Calculated properties

Y2NiGa (P4/mmm)
functional: SG4
cell volume V (Z = 1): 81.57 Å³

orthorhombic BeCdO₂ (No. 31)
functional: PET-MAD-S 1.6 (machine-learned potential)
cell volume: 81.88 Å³
number of atoms in the cell: 8

TaTiMn4Al2 (P4/mmm)
functional: DFT-PBEsol
volume of the unit cell: 102.7 Å³
number of atoms in the cell: 8
volume per atom: 12.84 Å³

monoclinic SnSi₇C₈ (No. 8)
functional: GFN1-xTB (tight binding)
conventional cell volume: 368.0 Å³
number of formula units Z: 2

W3Ta8Mo (Immm)
functional: DFT-r2SCAN
unit cell volume: 411.8 Å³
number of atoms in the cell: 24
volume per atom: 17.16 Å³

L12 CrPd₃
functional: HSEsol
remark: not the ground state
cell volume V: 57.75 Å³
number of formula units Z: 1
volume per atom: 14.44 Å³

ScInSb2 (Pc)
functional: r²SCAN+rVV10
unit cell volume (Z = 12): 1397 Å³
volume per atom: 29.11 Å³

orthorhombic Sc₂YN₃ (No. 71)
functional: DFT-PBEsol
unit-cell volume (12 atoms): 147.1 Å³

monoclinic TaMo₃SSe₇ (No. 6)
functional: vdW-DF2
cell volume: 280.7 Å³
number of formula units Z: 1

V2Ni (I4/mmm)
functional: rMS-RPBEl
unit cell volume: 75.07 Å³
number of formula units Z: 2
volume per atom: 12.51 Å³

HgMnS2 (R3m)
functional: DFT-r2SCAN
volume of the unit cell (hexagonal axes, Z = 3): 283.9 Å³

triclinic C₁₀H₁₂Cl₂N₄O₂Zn (No. 2)
functional: r²SCAN+rVV10
cell volume V: 648.5 Å³
number of formula units Z: 2

monoclinic In₂Ga₂N₃As (No. 8)
functional: DFT (LDA)
unit cell volume: 250.4 Å³
number of formula units Z: 2

tetragonal Mg₄AsSe₂Cl (No. 139)
functional: r²SCAN+rVV10
unit-cell volume: 327.2 Å³
number of formula units Z: 2
volume per atom: 20.45 Å³

cubic LaAg (No. 221)
functional: PW91
unit cell volume (2 atoms): 54.60 Å³

Li4ScAl (P4/nmm)
functional: DFT-r2SCAN
unit-cell volume (12 atoms): 214.6 Å³
volume per atom: 17.88 Å³

rhombohedral Cd₃Mg₂S₄Se (No. 160)
functional: SG4
unit cell volume (hexagonal axes): 734.6 Å³
number of formula units Z: 3

tetragonal Ru₂GeSi (No. 123)
functional: SevenNet-l3i5 (machine-learned potential)
volume of the conventional unit cell: 53.16 Å³
number of formula units Z: 1

BaAu4P2 (R-3m)
functional: PET-OMAD-S (machine-learned potential)
unit-cell volume (hexagonal axes): 422.0 Å³
number of formula units Z: 3
volume per atom: 20.10 Å³

orthorhombic Ce₅Zr₃O₁₆ (No. 21)
functional: r²SCAN+rVV10
unit-cell volume (48 atoms): 606.7 Å³
volume per atom: 12.64 Å³

tetragonal Mg₄Ni₃Sn₈ (No. 115)
functional: DFT-r2SCAN
volume of the unit cell (15 atoms): 323.1 Å³

orthorhombic Cu₃BiO₆ (No. 65)
functional: BEEF-vdW
cell volume V: 236.7 Å³
number of formula units Z: 2

trigonal ordered SnSe₁.₅Te₀.₅ (No. 156)
functional: rVV10
unit cell volume (6 atoms): 171.2 Å³

tetragonal Hf₂ZrRh (No. 123)
functional: DFT-r2SCAN
cell volume V: 79.04 Å³
number of atoms in the cell: 4